Computed values

Task: estimate the DFT-r2SCAN result for N on O's site next to Si on Ge's site in α-quartz GeO2 in P3121.
Answer: lowest energy found at a separation of 3.39 Å relative to the nearest-neighbor pair (charge state -1) -0.37 eV, lowest energy found at a separation of 3.42 Å relative to the nearest-neighbor pair (charge state -1) -0.38 eV, lowest energy found at a separation of 3.63 Å relative to the nearest-neighbor pair (charge state -1) -0.39 eV and lowest energy found at a separation of 4.08 Å relative to the nearest-neighbor pair (charge state -1) -0.43 eV

Task: estimate the DFT-r2SCAN result for a Zr_{Hf}-W_{Hf} pair in baddeleyite-type HfO2.
Answer: lowest energy found at a separation of 4.54 Å relative to the nearest-neighbor pair (charge state +2) 0.01 eV

Task: estimate the DFT-r2SCAN result for a Mo_{In}-Ge_{In} pair in bixbyite In2O3.
Answer: lowest energy found at a separation of 5.08 Å relative to the nearest-neighbor pair (charge state +4) 0.28 eV and lowest energy found at a separation of 5.13 Å relative to the nearest-neighbor pair (charge state +4) 0.29 eV

Task: estimate the DFT-r2SCAN result for S on N's site next to Si on B's site in BN in F-43m.
Answer: lowest energy found at a separation of 2.99 Å relative to the nearest-neighbor pair (charge state +2) -1.53 eV